Crystal  Space group  Theory  Volume of the conventional unit cell [Å³]  Number of atoms in the cell
Ba1 C2 O6 Sr1  C2/c, No. 15  r²SCAN  582.0  40